Calculated properties

Compound & Symmetry & Theory & Result \\
\hline
Cu4Zn5Ga & C2/m & r²SCAN & 3d orbital population per Cu atom (occupied states) 9.8; DOS-weighted average of E − E$_F$ over occupied Cu 3d states -3.59 eV; 3d orbital population per Zn atom (occupied states) 10; DOS-weighted average of E − E$_F$ over occupied Zn 3d states -7.67 eV; 4s orbital population per Ga atom (occupied states) 1.5; DOS-weighted average of E − E$_F$ over occupied Ga 4s states -6.86 eV \\
GeRhYb & No. 62 & r²SCAN & 5d orbital population per Yb atom (occupied states) 1.9; DOS-weighted average of E − E$_F$ over occupied Yb 5d states -3.45 eV; 4f orbital population per Yb atom (occupied states) 13.7; DOS-weighted average of E − E$_F$ over occupied Yb 4f states -0.29 eV; 4d orbital population per Rh atom (occupied states) 8.4; DOS-weighted average of E − E$_F$ over occupied Rh 4d states -2.60 eV \\
Al$_4$Ge$_2$LaPt & No. 166 & r²SCAN & 3p orbital population per Al atom (occupied states) 2.0; DOS-weighted average of E − E$_F$ over occupied Al 3p states -4.05 eV; 4s orbital population per Ge atom (occupied states) 1.3; DOS-weighted average of E − E$_F$ over occupied Ge 4s states -8.73 eV; 4p orbital population per Ge atom (occupied states) 3.1; DOS-weighted average of E − E$_F$ over occupied Ge 4p states -2.75 eV \\
In2Cr3O8 & C2/m & r²SCAN+U & 5s orbital population per In atom (occupied states) 0.6; DOS-weighted average of E − E$_F$ over occupied In 5s states -5.87 eV; 5p orbital population per In atom (occupied states) 0.7; DOS-weighted average of E − E$_F$ over occupied In 5p states -4.49 eV; 3d orbital population per Cr atom (occupied states) 4.0; DOS-weighted average of E − E$_F$ over occupied Cr 3d states -2.59 eV \\
ThCr2Si2-type Co$_2$LaSi$_2$ & - & r²SCAN & 5d orbital population per La atom (occupied states) 2.3; DOS-weighted average of E − E$_F$ over occupied La 5d states -2.91 eV; 4f orbital population per La atom (occupied states) 0.2; DOS-weighted average of E − E$_F$ over occupied La 4f states -2.01 eV; 3d orbital population per Co atom (occupied states) 7.9; DOS-weighted average of E − E$_F$ over occupied Co 3d states -2.07 eV \\
KO$_6$RbV$_2$ & No. 15 & r²SCAN & 4p orbital population per Rb atom (occupied states) 6.0; centre of gravity of the occupied Rb 4p states with respect to the top of the valence band -8.27 eV; 3p orbital population per K atom (occupied states) 6.0; centre of gravity of the occupied K 3p states with respect to the top of the valence band -11.13 eV; 3d orbital population per V atom (occupied states) 3.0; centre of gravity of the occupied V 3d states with respect to the top of the valence band -2.80 eV \\
Al$_6$Ga$_{12}$Ge & No. 148 & r²SCAN & 4s orbital population per Ga atom (occupied states) 1.1; DOS-weighted average of E − E$_F$ over occupied Ga 4s states -5.89 eV; 4p orbital population per Ga atom (occupied states) 1.9; DOS-weighted average of E − E$_F$ over occupied Ga 4p states -4.03 eV; 3p orbital population per Al atom (occupied states) 1.9; DOS-weighted average of E − E$_F$ over occupied Al 3p states -4.37 eV \\
Sb$_2$ScZr$_3$ & No. 107 & r²SCAN & 3d orbital population per Sc atom (occupied states) 1.9; DOS-weighted average of E − E$_F$ over occupied Sc 3d states -1.66 eV; 4d orbital population per Zr atom (occupied states) 3.2; DOS-weighted average of E − E$_F$ over occupied Zr 4d states -1.66 eV; 5s orbital population per Sb atom (occupied states) 1.5; DOS-weighted average of E − E$_F$ over occupied Sb 5s states -10.18 eV \\